Computed values

At the LDA level, SrAg6Al4Ge2O12 (C2/m) (compare: mixture) shows a volume in the local-density approximation of 11.94 A^3/atom and an energy of formation ΔEf (DFT-LDA) of -2.155 eV per atom.